Within SevenNet-0 (machine-learned potential), Sc2BGe2 [I4/mmm, #139] (remark: doubtful: it relaxed to a cell whose proportions differ from the given one's by over 8%) is found to have a cell volume V of 219.6 Å³ and a number of formula units Z of 2. NaBe2GaF8 [C2/m, #12] was studied in r2SCAN, where its volume of the unit cell equals 282.0 Å³ and its number of atoms in the cell equals 24. UPtIn [P-62m, #189] was studied in LDA, where its conventional cell volume equals 183.8 Å³ and its number of formula units Z equals 3. Ba3Ta2Se9 [P2_1/c, #14] was studied in r2SCAN+D4, where its cell volume V (Z = 4) equals 1614 Å³.